[DFT (r2SCAN)] Ti₅TaC₃ [C2/m, no. 12]: energy above hull = 28 meV/atom, cohesive energy = 6.75 eV/atom, states at Fermi level = 0.53 per eV per atom, unenhanced Sommerfeld coefficient = 11.25 mJ/(mol K²), density = 6.34 g/cm³, formation energy with spin-orbit coupling = -0.725 eV/atom
[DFT (r2SCAN)] Ba₃AgGa₂ [Cmmm, no. 65]: energy above hull = 94 meV/atom, cohesive energy = 2.76 eV/atom, states at Fermi level = 0.49 per eV per atom, unenhanced Sommerfeld coefficient = 6.96 mJ/(mol K²), density = 5.39 g/cm³
[DFT (r2SCAN)] KRa₄F₁₀ [I4/m, no. 87]: energy above hull = 52 meV/atom, cohesive energy = 4.65 eV/atom, states at Fermi level = 1.12 per eV per atom, unenhanced Sommerfeld coefficient = 39.6 mJ/(mol K²), density = 5.86 g/cm³, formation energy with spin-orbit coupling = -3.624 eV/atom
[DFT (r2SCAN)] Nb₁₀Si₆C [P3̄1m, no. 162]: energy above hull = 0.0 meV/atom, cohesive energy = 6.63 eV/atom, states at Fermi level = 0.51 per eV per atom, unenhanced Sommerfeld coefficient = 20.6 mJ/(mol K²), density = 7.08 g/cm³